At the DFT (r2SCAN) level, Ba<sub>2</sub>Rh<sub>2</sub>Cu [#71] shows a unscreened plasma energy of free electrons of 3.16 eV, a least unscreened plasma energy over polarisations of 1.85 eV, a lowest plasmon of 8.97 eV, a sunlight absorbed by an opaque piece of 48 %, a daylight through a 10 nm film of 29 % and a width of hyperbolic range of 0.00 eV.
According to hybrid DFT (HSE06), MgMnSe2 [P4/nmm] (4 + 4 superlattice) (remark: not the ground state) has a theoretical band gap of 1.2 eV.